DFT results

r²SCAN+D4 run on AgHgOI (I212121) finished: unit-cell volume = 398.7 Å³, number of formula units Z = 4, volume per atom = 24.92 Å³
r²SCAN run on Nb-V-Pt compound Nb₂V₂Pt (P2/m, monoclinic) finished: unit-cell volume = 155.1 Å³, number of atoms in the cell = 10
r²SCAN run on Ca-Rh-Bi compound Ca₂Rh₂Bi (C2/c, monoclinic) finished: unit-cell volume = 454.2 Å³, number of formula units Z = 4
GGA-PBE run on CdZnTe₂ (cadmium zinc telluride) (R3m, rhombohedral) finished: unit-cell volume (hexagonal axes, 12 atoms) = 394.6 Å³
MACE-MPA-0 (machine-learned potential) run on Pb2NiWO6 (Fm-3m) finished: unit-cell volume (40 atoms) = 522.6 Å³, volume per atom = 13.06 Å³
r²SCAN run on CsRbO (Pnma) finished: unit-cell volume = 382.0 Å³, number of atoms in the cell = 12
r²SCAN run on LaScNi₂Si₂ (lanthanum scandium nickel silicide) (P3̄m1, trigonal) finished: unit-cell volume (6 atoms) = 105.2 Å³, volume per atom = 17.54 Å³
r²SCAN run on Y₆FeSe₂ (yttrium iron selenide) (P6̄2m, hexagonal) finished: unit-cell volume = 225.5 Å³, number of formula units Z = 1
GGA-PBE run on Hf₂ZrTiO₈ (hafnium zirconium titanium oxide) (Pmm2, orthorhombic) finished: unit-cell volume (12 atoms) = 240.7 Å³, volume per atom = 20.06 Å³
r²SCAN run on Fe-Co-Ir compound FeCo₄Ir (P4/mmm, tetragonal) finished: unit-cell volume (Z = 1) = 70.92 Å³
r²SCAN run on Ta₃C₂ (tantalum carbide) (R3̄, rhombohedral) finished: unit-cell volume (hexagonal axes, 30 atoms) = 383.1 Å³, volume per atom = 12.77 Å³
r²SCAN run on CaPrAlO₄ (calcium praseodymium aluminum oxide) (I4mm, tetragonal) finished: unit-cell volume = 166.0 Å³, number of atoms in the cell = 14